First-principles data

Within r2SCAN+rVV10, Ca1 N2 Si1 [I-42d, #122] is found to have a density of 3.36 g/cm³ and a cohesive energy of 5.65 eV/atom. barium ruthenium oxide (BaRu2O6) [Amm2, #38] was studied in DFT-r2SCAN, where its density equals 5.91 g/cm³ and its cohesive energy equals 5.11 eV/atom.